Calculated properties

Formula & Space group & Theory & Remark & Result \\
\hline
RbCd(CO3)F & P-6c2 & DFT-r2SCAN & signs depend on the cell's orientation & frequency-doubling coefficient d$_{22}$ 2.75 pm/V \\
Cs$_3$(NH$_3$)$_4$F$_3$ & I$\bar{4}$3d & DFT-r2SCAN & signs depend on the cell's orientation & frequency-doubling coefficient d$_{14}$ 0.36 pm/V \\
La$_3$AuGeS$_7$ & P6$_3$ & DFT-r2SCAN & signs depend on the cell's orientation & frequency-doubling coefficient d$_{31}$ 6.88 pm/V; frequency-doubling coefficient d$_{33}$ -0.20 pm/V \\
BeCdSi$_2$As$_4$ & I$\bar{4}$ & DFT-r2SCAN & signs depend on the cell's orientation & frequency-doubling coefficient d$_{14}$ -70.7 pm/V; frequency-doubling coefficient d$_{31}$ -8.23 pm/V \\
mullite-type Al$_5$O$_6$(BO$_3$) & - & DFT-r2SCAN & signs depend on the cell's orientation & frequency-doubling coefficient d$_{31}$ -0.28 pm/V; frequency-doubling coefficient d$_{32}$ 0.23 pm/V; frequency-doubling coefficient d$_{33}$ -0.02 pm/V \\
GaTiTaO6 & P42nm & DFT-r2SCAN & signs depend on the cell's orientation & frequency-doubling coefficient d$_{33}$ 3.68 pm/V; frequency-doubling coefficient d$_{31}$ -3.14 pm/V \\
melilite-type Ba$_2$ZnGe$_2$O$_7$ & - & DFT-r2SCAN & signs depend on the cell's orientation & frequency-doubling coefficient d$_{14}$ -0.08 pm/V \\
CaZnOS & P63mc & DFT-r2SCAN & signs depend on the cell's orientation & frequency-doubling coefficient d$_{33}$ -5.15 pm/V; frequency-doubling coefficient d$_{31}$ -0.93 pm/V \\